{"compound": "Ti4Re3Pd", "space_group": "P4/mmm, #123", "method": "DFT-r2SCAN", "unit cell volume [Å³]": 120.6, "number of formula units Z": 1}
{"compound": "olivine-type Ca2GeO4", "method": "PBE0", "unit cell volume [Å³]": 406.0, "number of formula units Z": 4}
{"compound": "Sn5S2Se2Te", "space_group": "R3m, #160", "method": "DFT-PBEsol", "unit cell volume (hexagonal axes) [Å³]": 782.6, "number of formula units Z": 3}
{"compound": "Rh2PtCuAl4", "space_group": "C222, #21", "method": "HSE12s", "unit cell volume [Å³]": 216.7, "number of formula units Z": 2}
{"compound": "ZrNiGe2", "space_group": "P4/nmm, #129", "method": "DFT (LDA)", "unit cell volume [Å³]": 124.3, "number of formula units Z": 2, "volume per atom [Å³]": 15.54}
{"compound": "ordered Cs0.625Na0.375Te", "space_group": "Cm, #8", "method": "DFT-PBEsol", "remark": "doubtful: the cells may differ in a second way, such as a distortion that only some of them made, so their differences needn't come from the stated change", "unit cell volume (32 atoms) [Å³]": 1279}
{"compound": "AlSc2In", "space_group": "Cmcm, #63", "method": "DFT-r2SCAN", "unit cell volume [Å³]": 332.6, "number of formula units Z": 4, "volume per atom [Å³]": 20.79}
{"compound": "Na3HgRu4O12", "space_group": "R3, #146", "method": "DFT-r2SCAN", "unit cell volume (hexagonal axes, Z = 3) [Å³]": 746.4}
{"compound": "LaCr4Al8", "space_group": "I4/mmm", "method": "DFT-r2SCAN", "unit cell volume [Å³]": 438.1, "number of formula units Z": 2}
{"compound": "KGaGeSe3S", "space_group": "P1, #1", "method": "PET-OMAD-S+D3(BJ) (machine-learned potential)", "unit cell volume (Z = 1) [Å³]": 183.1}
{"compound": "TiRuO3", "space_group": "R3c, #161", "method": "DFT-r2SCAN", "unit cell volume (hexagonal axes, Z = 6) [Å³]": 308.2, "volume per atom [Å³]": 10.27}
{"compound": "InBO2", "space_group": "P41, #76", "method": "DFT-r2SCAN", "unit cell volume (Z = 8) [Å³]": 486.7}